Simulation summary

According to r2SCAN, tetragonal Zr₄WZn₃ in No. 123 has a shear modulus of 51.1 GPa, a Young's modulus of 134 GPa, a Poisson ratio of 0.31, a density of 8.31 g/cm³, a hydrostatic bulk modulus of 120 GPa and a universal anisotropy index of 0.57.
At the r2SCAN level, Y2Ag3In in Fmmm shows a mean Bader basin volume (Y) of 16.9 Å³, a mean Bader basin volume (Ag) of 25.1 Å³ and a mean Bader basin volume (In) of 26.6 Å³.
According to r2SCAN, trigonal Mg₆Sn₂Ge in No. 164 has a static dielectric constant of 22.
According to r2SCAN, rhombohedral Rh₂AuGe₄ in No. 166 has a reflectance (450 nm) of 54 %, a reflectance (550 nm) of 51 %, a reflectance (633 nm) of 52 % and a reflectance (650 nm) of 53 %.
At the optPBE-vdW level, monoclinic ordered Ti₀.₅Zr₀.₅S₁.₅Se₀.₅ in No. 8 shows a formation energy of -1.5 eV/atom.
According to r2SCAN, Y6Pd2Al in Immm has a nearest neighbours (Pd–Pd) of 2.75 Å, a nearest neighbours (Y–Pd) of 2.76 Å and a nearest neighbours (Y–Al) of 3.09 Å.
At the r2SCAN+rVV10 level, trigonal ordered Cs₀.₅Rb₀.₅CdSb in No. 164 shows a mean Bader charge (Cs) of 0.72 e, a mean Bader charge (Rb) of 0.75 e, a mean Bader charge (Cd) of 0.17 e and a mean Bader charge (Sb) of -0.90 e.
At the r2SCAN level, monoclinic Pd₆Ag₃Ga in No. 11 shows a volume of 16 Å³/atom.
At the r2SCAN+rVV10 level, orthorhombic C₄H₉FNO₃P in No. 19 shows an energy above hull of 175 meV/atom, a cohesive energy of 4.39 eV/atom and a density of 1.79 g/cm³.
At the r2SCAN+rVV10 level, schiavinatoite (NbBO₄) shows a largest acousto-optic figure of merit for longitudinal sound of 0.84 10⁻¹⁵ s³/kg, a largest Brillouin figure n⁷p²/ρv of 126 10⁻⁹ m² s/kg, a change of the mean refractive index with pressure of -1.55 10⁻³ per GPa and a largest stress-optic coefficient of 7.81 per TPa.
At the r2SCAN level, orthorhombic BaCu₃Ga₂ in No. 63 shows an interband ε2 (3 eV) of 13 and an interband ε2 (5 eV) of 5.4.
At the r2SCAN level, the (10-1) surface of CaFeO3 in Pnma shows a work function of 5.6 eV.